Simulation summary

Crystal; Symmetry; Case; Functional; Remark; Result
V-Sn compound V3Sn; Pm-3n; at 300 kelvin; r2SCAN; -; "median mean free path of heat-carrying phonons 67 nm; median group velocity v_g of the heat carriers 2.7 km s⁻¹; thermal-conductivity-weighted median phonon lifetime 24 ps"
zirconium bromide ZrBr2; P-1; -; r2SCAN+rVV10; -; "elastic constant C44 18.5 GPa; elastic constant C55 19.8 GPa; elastic constant C66 19.9 GPa; elastic constant C14 -0.5 GPa; elastic constant C15 -3.8 GPa; elastic constant C16 -1.2 GPa"
Ba3TiS5 (001) (I4/mcm)/ScNiBi (100) (F-43m) junction; -; -; r2SCAN+rVV10 with HSE06 band edges; -; "band offset VBM(film) − VBM(substrate) -2.45 eV; band offset CBM(film) − CBM(substrate) -0.45 eV"
lead tin telluride PbSnTe2; Pmmm; -; PET-OMat-S (machine-learned potential); -; E_f -0.4 eV/atom
NH4At; Imm2; +2% biaxial strain in the (001) plane; N12; without LO-TO splitting; highest-frequency Γ mode without LO–TO splitting 3399 cm⁻¹
strontium copper zinc germanide Sr2Cu3ZnGe4; P-4m2; -; r2SCAN; -; "reflectivity (450 nm) 38 %; reflectivity (550 nm) 40 %; reflectivity (633 nm) 53 %; reflectivity (650 nm) 57 %"
Hf-Pt-Ag compound HfPt2Ag; P4/mmm; Pt_Hf^{0}, periodic cell with 32 atoms; PBEsol; -; average DOS within approximately ±0.4 eV of the Fermi level 0.325 states/eV per atom
magnesium nickel phosphide MgNi2P2; Fmmm; -; optB86b-vdW; -; average DOS within approximately ±0.4 eV of the Fermi level 0.431 states/eV per atom
Fe-Ni compound FeNi; C2/m; -; r2SCAN; -; "ρ × λ (worst axis) 14.4 ×10⁻¹⁶ Ω m²; spin polarization of the current 50 %"
Ti4AgZn5; P4/mmm; -; r2SCAN; -; ρ × λ (worst axis) 53.2 ×10⁻¹⁶ Ω m²
strontium palladium gold germanide Sr3Pd2Au2Ge4; Immm; -; r2SCAN; -; "elastic constant C11 132 GPa; elastic constant C12 39.1 GPa; elastic constant C13 67.2 GPa; elastic constant C22 90.9 GPa; elastic constant C23 57.0 GPa; elastic constant C33 122 GPa"
La2NbO5; P21/c; -; r2SCAN; -; "largest site-resolved magnetic moment 0.35 μ_B; magnetization 0.00 T; energy gain of the FM state over the most stable alternative spin configuration -26 meV per magnetic atom"
GaAlZnCoSc4; R3m; -; WC; -; "average DOS within approximately ±0.2 eV of the Fermi level 0.557 states/eV per atom; spin polarisation near the Fermi level 7.79 %; largest atomic spin magnetic moment 1.091 μ_B"
NbCs2Br5Cl; I4mm; -; r2SCAN+rVV10; -; energy separation to the next valence band of the same spin 1.55 eV
hexagonal Ga2S3; -; -; r2SCAN; -; "elastic constant C11 62.9 GPa; elastic constant C12 18.4 GPa; elastic constant C13 18.8 GPa; elastic constant C33 111 GPa; elastic constant C44 26.8 GPa"
PbSnC3Si3; Pm; -; PBEsol; -; mean nearest-neighbour (NN) distance of carbon for a coordination number of 4 2.085 Å
potassium thallium neptunium chloride KTlNpCl6; P-31c; -; r2SCAN+rVV10; -; "Np-projected spin moment magnitude from a calculation with spin-orbit coupling 2.72 μ_B; total spin moment (SOC included) 2.87 μB per formula unit"
beta-Ga2O3; -; Al_Ga; HSE06; shallow levels aren't counted; most favorable charge state for all E_F from VBM to CBM 0 e
Zr3Ta3AlIr; R3; 1 + 1 superlattice; vdW-DF-cx; -; average DOS within approximately ±0.4 eV of the Fermi level 0.734 states/eV per atom
HfSnB2O6; P-1; -; r2SCAN; -; "rigidity modulus 39 GPa; modulus of elasticity 97 GPa"
Ce-Ru-Hg compound Ce6Ru2Hg; C2/m; -; r2SCAN; -; "Ce 5d partial density of states at the Fermi level per eV per Ce atom 0.57; Ce 4f partial density of states at the Fermi level per eV per Ce atom 1.55; Ru 4d partial density of states at the Fermi level per eV per Ru atom 0.19; Hg 5d partial density of states at the Fermi level per eV per Hg atom 0.028"
Ga5AlP6; Pmm2; neutral P vacancy (site 3 of 4), 24-atom cell, from the pure elements; MACE-MPA-0 (machine-learned potential); -; ΔE_f 2.7 eV
LiMgBi; Cmmm; -; r2SCAN; -; magnetization M 0.0 μB per atom
PtVSSe3; P3m1; -; r2SCAN; -; magnetization M 0.2 μB per atom